Calculated properties

Within r2SCAN+U, CoPtTaO6 in P42nm is found to have a unit-cell volume of 188.3 Å³, a number of atoms in the cell of 18 and a volume per atom of 10.46 Å³.
Hf₄S₁₆Ti₃Zr in P3̄m1 was studied in r2SCAN+D3(BJ), where its unit-cell volume equals 509.5 Å³, its number of formula units Z equals 1 and its volume per atom equals 21.23 Å³.
Within MACE-MPA-0 (machine-learned potential), MgCdZnO3 in P3m1 is found to have a unit-cell volume of 82.59 Å³ and a number of atoms in the cell of 6.
Ta₂Si (ditantalum silicide) in P3̄m1 was studied in rVV10, where its unit-cell volume equals 54.13 Å³, its number of formula units Z equals 1 and its volume per atom equals 18.04 Å³.
Within DFT-r2SCAN, O₄TiV in Pmma is found to have a unit-cell volume of 134.1 Å³ and a number of atoms in the cell of 12.
Within CHGNet 0.3.0 (machine-learned potential), Mo₂Si₈TaW in I4̄m2 is found to have a unit-cell volume of 332.9 Å³ and a number of formula units Z of 2.
Bi₄CdGa₄S in R3m was studied in r2SCAN+rVV10, where its unit-cell volume (hexagonal axes) equals 907.8 Å³ and its number of formula units Z equals 3.
AgCd₂CuLa₂P₄ in Cm was studied in DFT-r2SCAN, where its unit-cell volume equals 439.6 Å³ and its number of formula units Z equals 2.
Within r2SCAN+rVV10, BiLa₄ in I4/m is found to have a unit-cell volume of 334.4 Å³ and a number of atoms in the cell of 10.
LiMgNaS₂ in P3m1 was studied in DFT-PBEsol, where its unit-cell volume equals 96.28 Å³ and its number of atoms in the cell equals 5.
Within DFT-PBEsol, CoMn₄Ni₃Pd₂Ru₂ in I4mm is found to have a unit-cell volume (Z = 2) of 297.7 Å³.
Within MACE-MPA-0 (machine-learned potential), ordered CoPdGe₀.₅Si₁.₅ in Pm is found to have a unit-cell volume of 108.3 Å³, a number of atoms in the cell of 8 and a volume per atom of 13.54 Å³.
Li3TaS4 in P42/nmc was studied in DFT-r2SCAN, where its unit-cell volume equals 348.8 Å³, its number of formula units Z equals 2 and its volume per atom equals 21.80 Å³.
Within PET-OMAD-S+D3(BJ) (machine-learned potential), AgAsGa₂Te₂ in I4̄m2 is found to have a unit-cell volume of 317.9 Å³ and a number of atoms in the cell of 12.
Within HSE06+D3(BJ), MoS₈Ta₂Zr in Pmm2 is found to have a unit-cell volume (Z = 1) of 223.8 Å³ and a volume per atom of 18.65 Å³.
Al₂In₃P₃Sb₂ in R3m was studied in HSE12+SOC, where its unit-cell volume (hexagonal axes) equals 804.6 Å³, its number of formula units Z equals 3 and its volume per atom equals 26.82 Å³.
Within r2SCAN+rVV10, AlO₆Ta₂ in P4₂/mnm is found to have a unit-cell volume (18 atoms) of 191.5 Å³.
Within DFT-PBEsol, ordered Hf₂Te₀.₂₅Se₀.₂₅S₀.₅ in Imm2 is found to have a unit-cell volume of 483.9 Å³ and a number of atoms in the cell of 24.
Hf₂S₈SnZr in P1 was studied in r2SCAN+D3(BJ), where its unit-cell volume (24 atoms) equals 543.6 Å³ and its volume per atom equals 22.65 Å³.
Within mBEEF, TaTiSi in I4/mmm is found to have a unit-cell volume (Z = 4) of 183.6 Å³.
Within r2SCAN+D3(BJ), monoclinic indium monoselenide is found to have a unit-cell volume (Z = 4) of 214.9 Å³.
Within revPBE, strontium hexaferrite (SrFe₁₂O₁₉) is found to have a unit-cell volume (Z = 2) of 707.8 Å³.
zinc-blende InP in F-43m was studied in PBE+D3(BJ), where its unit-cell volume (Z = 4) equals 206.3 Å³.
Within BEEF-vdW, PdZr in Cmcm is found to have a unit-cell volume of 154.9 Å³ and a number of atoms in the cell of 8.
Within DFT (LDA), AlN (aluminum nitride) in P6̄m2 (remark: doubtful: it relaxed to a cell whose proportions differ from the given one's by over 8%) is found to have a unit-cell volume (4 atoms) of 44.59 Å³.
Within optB88-vdW, BBaBrO₃Pb in P3 is found to have a unit-cell volume of 156.2 Å³ and a number of atoms in the cell of 7.
Within DFT-PBEsol, CuH₆IrK₂ in P3̄m1 is found to have a unit-cell volume of 136.3 Å³ and a number of formula units Z of 1.
Within r2SCAN+D3(BJ), SiSeSF5 in Cm is found to have a unit-cell volume of 239.6 Å³ and a number of formula units Z of 2.
Within HSEsol, CdH₆Mg₂ in P4₂/mnm is found to have a unit-cell volume of 188.6 Å³, a number of formula units Z of 2 and a volume per atom of 10.48 Å³.
Pb3Zn2Se2Te3 in Imm2 was studied in PET-OMat-S (machine-learned potential), where its unit-cell volume (20 atoms) equals 727.3 Å³.
Pt5Au3 in I4/mmm was studied in DFT-PBE, where its unit-cell volume (Z = 2) equals 262.7 Å³.
Within DFT-r2SCAN, Ag₉Al₂K in I4₁/amd is found to have a unit-cell volume (Z = 4) of 925.0 Å³ and a volume per atom of 19.27 Å³.